First-principles data

Crystal; Space group; Functional; Shear modulus [GPa]; Young's modulus [GPa]
Sr(VO)2(PO4)2; Fdd2; r²SCAN+U; 67; 168